Calculated properties

With r2SCAN, we obtain for LiCdN (No. 160) a volume of the conventional unit cell (hexagonal axes, 18 atoms) of 260.6 Å³ and a volume per atom of 14.48 Å³.